Simulation summary

MgSi (No. 63) | DFT-r2SCAN | elastic constant (C44): 3.6 GPa | elastic constant (C55): 26.9 GPa | elastic constant (C66): 20.1 GPa
AuYOS (No. 67), biaxially strained by +2% in the (001) plane | DFT-HSE06 (remark: doubtful) | mean electron mass: 0.64 m_e
Sn2CoMg6 (No. 189) | DFT-r2SCAN | states at Fermi level with spin-orbit coupling: 0.46 per eV per atom
In2Eu3P4 (No. 58) | r²SCAN+rVV10 | reflectance (450 nm): 37 % | reflectance (550 nm): 31 % | reflectance (633 nm): 29 % | reflectance (650 nm): 29 %
Al4GaInAs6 (No. 8), neutral vacancy on the As sublattice (V_As) (site 2 of 6), supercell size: 36 atoms, reference: pure elements | DFT-r2SCAN | defect formation energy: 3.85 eV
CoBO3 (No. 167) | r²SCAN+U | mean electron mass: 1.80 m_e
CaAgP (P-62m), interstitial H, in the growth that favours it most | r²SCAN with HSE06 band edges | formation energy with Fermi level at valence band top (charge +1): 1.68 eV | formation energy with Fermi level at valence band top (charge 0): 1.83 eV | formation energy with Fermi level at valence band top (charge -1): 2.00 eV
PbLi8O6 (No. 148) | DFT-r2SCAN | calculated least direct gap with spin-orbit coupling: 3.25 eV
Ti5Si3 (P63/mcm), at 300 K | DFT-r2SCAN | cubic forces at classical thermal displacements percent of harmonic: 12 | four phonon percent of heat carrying phonons scattering: 4 | tunnelling percent of conductivity: 2
Cu2VO3(AsO4) (Cm) | DFT-HSE06 | calculated least direct gap: 3.63 eV
TlCsSiSeS2 (No. 12) | r²SCAN+rVV10 | mean Bader basin volume (Cs): 37.8 Å³ | mean Bader basin volume (Tl): 33.3 Å³ | mean Bader basin volume (Si): 6.5 Å³ | mean Bader basin volume (Se): 38.8 Å³ | mean Bader basin volume (S): 33.3 Å³
W8Pt (I4/mmm), at 4 GPa | DFT-r2SCAN | change in volume: -1.250 %
C4H5CdN2O4P (No. 14) | r²SCAN+rVV10 | elastic constant (C44): 22.9 GPa | elastic constant (C55): 8.9 GPa | elastic constant (C66): 11.7 GPa | elastic constant (C15): 4.5 GPa | elastic constant (C25): 3.4 GPa | elastic constant (C35): 1.8 GPa
MnSrTeO6 (No. 149), 600 K | r²SCAN+U | frequency below which heat is carried in 100 nm grains (50%): 86 cm-1 | frequency below which heat is carried in 100 nm grains (90%): 314 cm-1
RuNiSr2O6 (No. 128) | r²SCAN+U | mean Bader charge (Sr): 1.64 e | mean Bader charge (Ni): 1.41 e | mean Bader charge (Ru): 2.22 e | mean Bader charge (O): -1.15 e
NbCuK2Se4 (No. 70), (100) surface, 7.1 Å slab | r²SCAN+D3(BJ)-ATM (remark: doubtful: it includes the strain energy of another functional's geometry) | surface energy: 1.03 J/m2